DFT results

We ran r2SCAN on a neutral O vacancy in Y3SbO7 (Cmcm) (site 16h at 0.2 0.38 0.53, O-rich) and found that its energy of formation with atoms fixed at their unrelaxed positions is 5.33 eV and its total magnetic moment change ΔM is 0.0 Bohr magnetons.